First-principles data

With LDA, we obtain for LaIr (R-3m) a mean density of states in a window of roughly ±0.2 eV centred on EF of 0.898 states/eV per atom.